Simulation summary

At the r²SCAN level, Ca2Pd2Zn (C2/c, #15) shows a reflectance (450 nm) of 44 %, a reflectance (550 nm) of 56 %, a reflectance (633 nm) of 62 % and a reflectance (650 nm) of 62 %.

At the r2SCAN shifted to the HSE06 gap level, Gd2Cu2O2TeSe (P4mm, #99) shows a refractive index at 589 nm (across c) of 3.10 and a refractive index at 589 nm (along c) of 2.96.

According to r2SCAN+rVV10, CsAu3Se2 (P-3m1, #164) (at T = 300 K) has a median free path (heat carriers) of 7.3 nm, a median speed (heat carriers) of 1.1 km/s and a median lifetime (heat carriers) of 6.1 ps.

At the r²SCAN level, Ti3CoIr2GaAl2 (Amm2) shows a mean Bader charge (Ti) of 1.45 e, a mean Bader charge (Co) of -2.38 e, a mean Bader charge (Ir) of -2.57 e, a mean Bader charge (Ga) of -0.09 e and a mean Bader charge (Al) of 1.63 e.

According to r2SCAN+rVV10, Y5BiTe4 (Immm, #71) has a resistivity times mean free path along worst axis of 19.0 ×10⁻¹⁶ Ω m².

At the r2SCAN+U level, ZnMnIrO6 (P-31c, #163) shows a gap slope with pressure of -9.2 meV/GPa, a calculated gap slope with log volume of 1.35 eV, a calculated least direct gap slope with log volume of 1.12 eV, a log moment slope with log volume of 0.30 and a hydrostatic bulk modulus of 147 GPa.

At the r2SCAN+rVV10 level, AgGa5Se8 (P-42m, #111) shows a rms displacement along one axis at 0 K (Ag) of 0.052 Å, a rms displacement along one axis at 0 K (Ga) of 0.045 Å and a rms displacement along one axis at 0 K (Se) of 0.044 Å.

According to r2SCAN+rVV10, Sr5Sn2As6 (Pbam) (at 300 K) has a median speed (heat carriers along the worst direction) of 1.7 km/s and a median lifetime (heat carriers along the worst direction) of 13 ps.

According to HSE, C16H16N2O3 (P-1, #2) has a calculated band gap of 3.38 eV.

At the DD-RSH-CAM level, a phosphorus monovacancy in chalcopyrite cadmium tin diphosphide shows a transition level above valence band (+1/0) of 0.63 eV, a transition level below conduction band (+1/0) of 0.60 eV, a transition level above valence band (0/-1) of 0.88 eV and a transition level below conduction band (0/-1) of 0.35 eV.

According to r2SCAN+rVV10, Sr3CaY3Se8 (R-3m) has a nearest neighbours (Y–Se) of 2.87 Å, a nearest neighbours (Ca–Se) of 2.94 Å and a nearest neighbours (Sr–Se) of 3.06 Å.

According to r2SCAN+rVV10, paired Au-on-Cs and Cs-on-Au antisites in Cs2AuBr (P4/mmm, #123) (charge: 0) has an energy to exchange two nearby atoms of 1.84 eV.